First-principles data

Calculations on Na3Ca2TaO6 (Fddd, orthorhombic) with r2SCAN meta-GGA yield a formation enthalpy of -2.77 eV atom⁻¹. With r²SCAN-L, we obtain for HfZrN (Cmmm, orthorhombic) a formation enthalpy of -1.33 eV atom⁻¹. Calculations on Hf2AlN MAX phase with RPA@PBEsol (remark: doubtful: it includes the strain energy of another functional's geometry) yield a formation enthalpy of -1.05 eV atom⁻¹. With r²SCAN+rVV10, we obtain for Ca2Pt2Zn (Immm, orthorhombic) a formation enthalpy of -0.92 eV atom⁻¹. With r2SCAN meta-GGA, we obtain for MoPdS4 (P2_1/c, monoclinic) a formation enthalpy of -0.43 eV atom⁻¹. With DFT (PBEsol), we obtain for SrCaBi3 (C2/c, monoclinic) a formation enthalpy of -0.69 eV atom⁻¹. With r2SCAN meta-GGA, we obtain for Y3Ni13B2 (P6/mmm, hexagonal) a formation enthalpy of -0.40 eV atom⁻¹. With r2SCAN meta-GGA, we obtain for Pr2Si2O7 (P21/c) a formation enthalpy of -3.42 eV atom⁻¹. Calculations on a random solid solution of Zr0.975Si0.025O2 (P2_1/c, monoclinic) with r2SCAN meta-GGA yield a formation enthalpy of -3.70 eV atom⁻¹. With r²SCAN+U, we obtain for CrTiF6 (C2/m, monoclinic) a formation enthalpy of -3.36 eV atom⁻¹. With HSE06 hybrid DFT, we obtain for In2Ga4P3Bi3 (P3m1, trigonal) (remark: doubtful: it includes the strain energy of another functional's geometry) a formation enthalpy of -0.11 eV atom⁻¹. With r2SCAN meta-GGA, we obtain for La2Au6Al3 (R-3c) a formation enthalpy of -0.79 eV atom⁻¹. Calculations on PtCuAl2 (I-4m2, tetragonal) with MS-PBEl yield a formation enthalpy of -0.68 eV atom⁻¹. Calculations on Lu31ScO32(O2)16 (Cm, monoclinic) with r2SCAN meta-GGA yield a formation enthalpy of -3.19 eV atom⁻¹. With r2SCAN meta-GGA, we obtain for Hf2Ru12P7 (P-6) a formation enthalpy of -0.76 eV atom⁻¹. With r²SCAN+rVV10, we obtain for Rb2NaCu2Cl6 (C2/m, monoclinic) a formation enthalpy of -1.54 eV atom⁻¹. Calculations on NbTa2Mo5 (I4/mmm, tetragonal) with MS-PBEl (remark: doubtful: it includes the strain energy of another functional's geometry) yield a formation enthalpy of -0.15 eV atom⁻¹. Calculations on Na4Y2ScInS8 (C2/m, monoclinic) with HSE06 hybrid DFT (remark: doubtful: it includes the strain energy of another functional's geometry) yield a formation enthalpy of -1.73 eV atom⁻¹. With r²SCAN+U, we obtain for AlMoF6 (Fm-3m, cubic) a formation enthalpy of -3.32 eV atom⁻¹. With r2SCAN meta-GGA, we obtain for YbAl3CmO7 (Cmm2, orthorhombic) a formation enthalpy of -3.35 eV atom⁻¹. With DFT (PBEsol), we obtain for MgAgZn4Al6 (C2/m, monoclinic) a formation enthalpy of 0.02 eV atom⁻¹. With HSEsol, we obtain for galenobismutite (PbBi2S4) a formation enthalpy of -0.43 eV atom⁻¹. Experiment gives AgSbS2 (phase not stated) a formation enthalpy of -103 kJ/mol (298 K, EMF). With RPA@r²SCAN, we obtain for AgSbS2 (P4mm) a formation enthalpy of -0.25 eV atom⁻¹. Calculations on HfAu4Al3 (R-3m, rhombohedral) with r2SCAN meta-GGA yield a formation enthalpy of -0.41 eV atom⁻¹. With HSE06 hybrid DFT, we obtain for Ir2PtCu2Al3 (Cmm2, orthorhombic) a formation enthalpy of -0.60 eV atom⁻¹. Calculations on Au5Cu4Bi (P3m1, trigonal) with vdW-DF-C09 (remark: doubtful: it includes the strain energy of another functional's geometry) yield a formation enthalpy of 0.13 eV atom⁻¹. With r2SCAN meta-GGA, we obtain for Y3Ir5Cu (P-3m1, trigonal) a formation enthalpy of -0.79 eV atom⁻¹. With r2SCAN meta-GGA, we obtain for Na2ZnRh2O6 (C2/m, monoclinic) a formation enthalpy of -1.29 eV atom⁻¹. Calculations on TiTa (P2_1/m, monoclinic) with r2SCAN meta-GGA yield a formation enthalpy of 0.05 eV atom⁻¹. With r²SCAN+rVV10, we obtain for C6H16F2N2O6SU (P-1, triclinic) a formation enthalpy of -0.96 eV atom⁻¹. With DFT (PBEsol), we obtain for Ti2SiC (P63/mmc) a formation enthalpy of -0.90 eV atom⁻¹. With DFT (PBEsol), we obtain for KInSe2 (I-4m2, tetragonal) a formation enthalpy of -0.85 eV atom⁻¹.